First-principles data

| Formula | Symmetry | Functional | Result |
|---|---|---|---|
| rhombohedral BrCl3K4 | R-3m | PET-MAD-S 1.6 (machine-learned potential) | cell volume (hexagonal axes, 24 atoms) 774.2 Å³ |
| tetragonal F4Rb2V | I4/mmm | HISS | unit cell volume (Z = 2) 241.7 Å³ |
| hexagonal Hf2N3Na | P63/mmc | r2SCAN | conventional cell volume (12 atoms) 151.7 Å³ |
| tetragonal CuIn2LiSe4 | I-4 | HSE06+D3 | volume of the conventional unit cell 386.4 Å³; number of atoms in the cell 16; volume per atom 24.15 Å³ |
| triclinic La4O18Si5W | P1 | r2SCAN | unit cell volume (Z = 1) 401.8 Å³ |
| rhombohedral CdMg2Te5Zn2 | R3m | LDA | unit cell volume (hexagonal axes) 923.4 Å³; number of formula units Z 3 |
| tetragonal Al2CoNi | P4/mmm | PET-OMat-S (machine-learned potential) | cell volume 47.36 Å³; number of formula units Z 1; volume per atom 11.84 Å³ |
| monoclinic Ag3Te4Zr | Pm | r2SCAN | unit-cell volume 230.2 Å³; number of formula units Z 1 |
| tetragonal HgMgTe2 | I-42d | r2SCAN+rVV10 | unit cell volume 544.3 Å³; number of formula units Z 4 |
| tetragonal Al3Ir2Pt | P4/mmm | PBEsol | conventional cell volume 82.45 Å³; number of atoms in the cell 6 |
| KLaTi2O6 | Fm-3m | LDA+U | volume of the unit cell 461.1 Å³; number of atoms in the cell 40 |
| Si2C | C2221 | PBE | conventional cell volume (24 atoms) 299.6 Å³ |
| hexagonal AgNaSe | P63/mmc | r2SCAN | conventional cell volume 132.7 Å³; number of atoms in the cell 6; volume per atom 22.12 Å³ |
| orthorhombic Al5LaNi2 | Immm | r2SCAN | cell volume V (16 atoms) 271.8 Å³; volume per atom 16.99 Å³ |
| Bi2O3 | P-4 | r2SCAN+D4 | unit cell volume 1372 Å³; number of atoms in the cell 80; volume per atom 17.15 Å³ |
| monoclinic HfMoTe4 | P2 | SCAN+rVV10 | cell volume V 165.5 Å³; number of formula units Z 1 |
| trigonal Ag4CaSnTe4 | P-3m1 | HSEsol | volume of the conventional unit cell (10 atoms) 266.0 Å³ |
| monoclinic Ge3Mo2Si3Ti | C2 | HSE06 | cell volume V 255.9 Å³; number of atoms in the cell 18; volume per atom 14.22 Å³ |
| orthorhombic Ga2N4SnZn | Pmm2 | MACE-MPA-0 (machine-learned potential) | volume of the unit cell (8 atoms) 103.0 Å³ |
| Zr3SeS2 | R32 | PET-OMAD-S (machine-learned potential) | unit cell volume (hexagonal axes) 323.9 Å³; number of atoms in the cell 18 |
| monoclinic CoGe3La3 | C2/m | PBEsol | cell volume 644.3 Å³; number of formula units Z 4 |
| tetragonal Co4MoNbTi6 | I4/mmm | PBEsol | volume of the conventional unit cell 330.1 Å³; number of atoms in the cell 24; volume per atom 13.76 Å³ |
| LiI | P63mc | PBE | cell volume 133.7 Å³; number of formula units Z 2; volume per atom 33.42 Å³ |
| rhombohedral potassium tetraselenoantimonate | R3c | r2SCAN+rVV10 | cell volume (hexagonal axes) 1508 Å³; number of formula units Z 6 |